We ran r²SCAN with HSE06 band edges on P on a lattice site in alpha-Ge and found that its unpaired electrons (charge +1) is 0.00 and its unpaired electrons (charge 0) is 1.
We ran r²SCAN+rVV10 with HSE06 band edges on cubic CuBr(110) on top of monoclinic Cu$_{2}$GeSe$_{3}$(010) and found that its valence offset (film less substrate) is -0.596 eV and its conduction offset (film less substrate) is 1.11 eV.
When ScMg2Pd (Cmcm) is calculated with r²SCAN, the elastic constant (C11) is 81.5 GPa, the elastic constant (C12) is 68.0 GPa, the elastic constant (C13) is 62.0 GPa, the elastic constant (C22) is 99.3 GPa, the elastic constant (C23) is 46.3 GPa and the elastic constant (C33) is 90.1 GPa.
We ran GGA-PBEsol on orthorhombic BaLaNiO$_{4}$ (Cmcm, #63) and found that its energy of formation is -2.37 eV per atom.
When orthorhombic CeTeCl (Pnma, #62) is calculated with r²SCAN+rVV10, the bulk modulus is 62 GPa.
We ran GGA-PBEsol on SnRaF6 (R-3) (at 12 GPa) and found that its volume is 12.8 Å³ per atom.
We ran LDA on monoclinic Cu$_{2}$Sn$_{2}$AsBiSb$_{2}$ (C2, #5) (remark: doubtful: it relaxed to a cell whose proportions differ from the given one's by over 8%) and found that its volume is 27.4 Å³ per atom.
When monoclinic RbNaSrBr$_{4}$ (P2$_{1}$/m, #11) is calculated with r²SCAN+rVV10, the electron density of states mass is 0.39 m_e, the effective density of conduction states at 300 K is 6.1e+18 per cm³, the distance to the next conduction band is 1.23 eV, the hole mass is 1.9 m_e, the hole density of states mass is 3.8 m_e and the effective density of valence states at 300 K is 1.8e+20 per cm³.